Computed values

SrCuZn in P$\bar{6}$m2 by r²SCAN → rigidity modulus 16.2 GPa, Young's modulus of elasticity 43.3 GPa, Poisson coefficient 0.34, density ρ 5.07 g/cm3, bulk modulus B 43.1 GPa, universal anisotropy index A^U 0.15